DFT results

K4NpPu3S8 (R-3m)
functional: r²SCAN+rVV10
electron effective mass: 12.00 electron masses

AcPdTaO6 (P-31c)
functional: DFT (r2SCAN)
electron effective mass: 3.60 electron masses